First-principles data

3R-MoSSe / GFN1-xTB (tight binding) (remark: doubtful: it relaxed to a cell whose proportions differ from the given one's by over 8%) / unit-cell volume (hexagonal axes, Z = 3) 167.7 Å³
triclinic Sr4Nb2O9 (P1, No. 1) / r2SCAN / unit-cell volume (30 atoms) 432.0 Å³
trigonal CaZn2N2 (P-3m1, No. 164) / PBE / unit-cell volume 63.40 Å³ / number of formula units Z 1
β-diplatinum silicide / PBEsol / unit-cell volume 129.3 Å³ / number of formula units Z 3
tetragonal K2MnCl2F4 (I4/mmm, No. 139) / r2SCAN / unit-cell volume 380.0 Å³ / number of formula units Z 2
trigonal MgLaNi2Ga2 (P-3m1, No. 164) / PBEsol / unit-cell volume 105.3 Å³ / number of atoms in the cell 6
rhombohedral NaAu(CN)2 (R-3m, No. 166) / r²SCANh / unit-cell volume (hexagonal axes) 304.2 Å³ / number of atoms in the cell 18
orthorhombic MgAlInTe4 (Ama2, No. 40) / r2SCAN / unit-cell volume 963.1 Å³ / number of atoms in the cell 28
monoclinic ZrTi2CoSi4 (Pm, No. 6) / PET-OMat-S (machine-learned potential) / unit-cell volume 122.4 Å³ / number of atoms in the cell 8
cubic CaSO4 (calcium sulfate) (F-43m, No. 216) / PET-MAD-S 1.6 (machine-learned potential) / unit-cell volume (24 atoms) 608.5 Å³
K2NiF4-type Ba2ZrO4 / r2SCAN / unit-cell volume 237.3 Å³ / number of atoms in the cell 14
orthorhombic Cu2InN (Cmcm, No. 63) / PBE / unit-cell volume 282.5 Å³ / number of formula units Z 4
monoclinic ordered In0.5Ga0.25Al0.25P (Pm, No. 6) / PBEsol / unit-cell volume (8 atoms) 181.1 Å³
calcite-type magnesium carbonate / PET-MAD-S 1.6+D3(BJ) (machine-learned potential) / unit-cell volume (hexagonal axes) 275.4 Å³ / number of atoms in the cell 30
hexagonal ThNi2Al3 (P6/mmm, No. 191) / r2SCAN / unit-cell volume 98.22 Å³ / number of atoms in the cell 6
wurtzite zinc sulfide / PET-OMat-S (machine-learned potential) / unit-cell volume 80.92 Å³ / number of formula units Z 2